DFT results

At the r²SCAN level, huntite-type neodymium gallium borate (remark: signs depend on the cell's orientation) shows a piezoelectric charge constant (d11) of 9.0 pC/N and a piezoelectric charge constant (d14) of -11.9 pC/N.

According to r²SCAN, Ba₃Lu₄O₉ [R3] (remark: signs depend on the cell's orientation) has a piezoelectric charge constant (d11) of -2.1 pC/N, a piezoelectric charge constant (d14) of 2.2 pC/N, a piezoelectric charge constant (d15) of 1.1 pC/N, a piezoelectric charge constant (d22) of -0.1 pC/N, a piezoelectric charge constant (d31) of 0.2 pC/N and a piezoelectric charge constant (d33) of 2.3 pC/N.

According to r2SCAN+rVV10 and r2SCAN, BiSb3Te6 [Cm] (remark: signs depend on the cell's orientation) has a piezoelectric charge constant (d31) of 1.5 pC/N, a piezoelectric charge constant (d32) of -3.2 pC/N, a piezoelectric charge constant (d33) of 3.6 pC/N and a piezoelectric charge constant (d35) of -6.0 pC/N.

According to r2SCAN+U and PBEsol+U, SnV₄S₈ [F4̄3m] (remark: signs depend on the cell's orientation) has a piezoelectric charge constant (d14) of 1.2 pC/N, a piezoelectric charge constant (d16) of 1.0 pC/N, a piezoelectric charge constant (d21) of 2.2 pC/N, a piezoelectric charge constant (d22) of -1.0 pC/N, a piezoelectric charge constant (d23) of -0.9 pC/N and a piezoelectric charge constant (d25) of 1.4 pC/N.

At the r2SCAN and PBEsol+U level, Cu₂MnSiS₄ [I4̄2m] (remark: signs depend on the cell's orientation) shows a piezoelectric charge constant (d14) of -3.1 pC/N and a piezoelectric charge constant (d36) of -5.1 pC/N.

According to r2SCAN+rVV10 and r2SCAN, MgZnSe2 [R3m] (remark: signs depend on the cell's orientation) has a piezoelectric charge constant (d15) of -5.1 pC/N, a piezoelectric charge constant (d22) of -1.1 pC/N, a piezoelectric charge constant (d31) of -1.3 pC/N and a piezoelectric charge constant (d33) of 2.5 pC/N.

At the r2SCAN+rVV10 and r2SCAN level, CuGa5Te8 [C2] (remark: signs depend on the cell's orientation) shows a piezoelectric charge constant (d34) of 0.6 pC/N and a piezoelectric charge constant (d36) of 1.1 pC/N.

At the r²SCAN level, ordered RuSb₀.₅As₁.₅ [Pm] (remark: signs depend on the cell's orientation) shows a piezoelectric charge constant (d11) of -0.5 pC/N, a piezoelectric charge constant (d12) of 0.2 pC/N, a piezoelectric charge constant (d13) of 0.1 pC/N, a piezoelectric charge constant (d15) of 0.1 pC/N, a piezoelectric charge constant (d24) of 0.1 pC/N and a piezoelectric charge constant (d26) of -1.6 pC/N.